According to B1WC, MgZnSe2 in P3m1 (-3% uniaxial strain along [0001], other dimensions held) has a calculated min. direct gap of 2.625 eV.
At the mBEEF level, a neutral Mg self-interstitial (Mg<sub>i</sub>) in GaIn<sub>2</sub>Mg<sub>5</sub> in C2/m, #12 (calculated in a cell of 32 atoms) shows a D(E) averaged from about 0.4 eV below to about 0.4 eV above E<sub>F</sub> of 0.347 states/eV per atom.
According to r²SCAN, CaB5O7F3 in Cmc21 has a mean force-constant self-term for Ca of 107 N/m, a mean force-constant self-term for B of 610 N/m, a mean force-constant self-term for O of 473 N/m and a mean force-constant self-term for F of 204 N/m.
At the HSE level, fluoride garnet In<sub>2</sub>Li<sub>3</sub>Na<sub>3</sub>F<sub>12</sub> shows an ε<sub>∞</sub> of 1.93, an index of refraction of 1.39, a Δn of 0.000, a below-bandgap Fresnel reflectance of 0.027 and an α<sub>e</sub> of 14.1 Å³ per formula unit.